## Rb3Cd2SnF9 (P-3m1)
r²SCAN results
volume of the unit cell: 273.9 Å³
number of atoms in the cell: 15
volume per atom: 18.26 Å³

## niobium monosulfide (P-6m2)
r²SCAN results
volume of the unit cell: 31.19 Å³
number of atoms in the cell: 2

## CaAgZn2 (R3m)
r²SCAN+SOC results
volume of the unit cell (hexagonal axes, 12 atoms): 255.0 Å³

## PbZn4SeTe4 (I4/mmm)
rev-vdW-DF2 results
volume of the unit cell: 513.1 Å³
number of formula units Z: 2
volume per atom: 25.65 Å³

## cuprite (cuprous oxide)
GGA-PBE results
volume of the unit cell (Z = 2): 79.95 Å³

## GeSi3C4 (Pmm2)
r²SCAN+rVV10 results
volume of the unit cell: 90.79 Å³
number of atoms in the cell: 8
volume per atom: 11.35 Å³

## VZrCN (P4/nmm)
GGA-PBEsol results
volume of the unit cell: 84.52 Å³
number of formula units Z: 2

## CsBe4As3 (P4/mmm)
r²SCAN results
volume of the unit cell: 151.3 Å³
number of formula units Z: 1

## WRu3 (I4/mmm)
HSE results
volume of the unit cell: 111.0 Å³
number of atoms in the cell: 8

## C2FNO (P-1)
rVV10 results
volume of the unit cell: 145.5 Å³
number of formula units Z: 2

## CsHf3ZrN5 (P63mc)
r²SCAN+rVV10 results
volume of the unit cell (20 atoms): 274.8 Å³
volume per atom: 13.74 Å³

## Ta4Nb3 (P6/mmm)
r²SCAN results
volume of the unit cell: 129.1 Å³
number of formula units Z: 1
volume per atom: 18.44 Å³

## Pb5S4Se (C2/m)
SevenNet-l3i5 (machine-learned potential) results
volume of the unit cell: 553.9 Å³
number of atoms in the cell: 20

## ZnCd3O4 (I4mm)
rVV10 results
volume of the unit cell: 220.1 Å³
number of formula units Z: 2

## Na2PbOsO6 (C2/m)
r²SCAN results
volume of the unit cell: 272.2 Å³
number of formula units Z: 2

## GeSiO4 (P2221)
GGA-PBEsol results
volume of the unit cell: 185.9 Å³
number of formula units Z: 2

## MgPbF6 (P4/mmm)
r²SCAN results
volume of the unit cell: 141.4 Å³
number of atoms in the cell: 8
volume per atom: 17.68 Å³

## GaSbS2 (P2/c)
HSE results
volume of the unit cell: 173.3 Å³
number of atoms in the cell: 8
volume per atom: 21.66 Å³

## RaNiBr6 (R-3m)
r²SCAN results
volume of the unit cell (hexagonal axes): 719.3 Å³
number of atoms in the cell: 24

## AlSiAs (Pnma)
HSE06+D3 results
volume of the unit cell: 258.2 Å³
number of atoms in the cell: 12
volume per atom: 21.52 Å³

## Sc2GeSe (R-3m)
PET-OMat-S (machine-learned potential) results
volume of the unit cell (hexagonal axes): 252.5 Å³
number of atoms in the cell: 12
volume per atom: 21.04 Å³

## ScInAl2N4 (Cm)
GGA-PBEsol results
volume of the unit cell: 162.8 Å³
number of atoms in the cell: 16

## PbGe2Se2Te (Cm)
GGA-PBEsol results
volume of the unit cell (12 atoms): 305.6 Å³
volume per atom: 25.47 Å³

## SrInZn2Ga (Imm2)
r²SCAN+SOC results
volume of the unit cell: 218.4 Å³
number of formula units Z: 2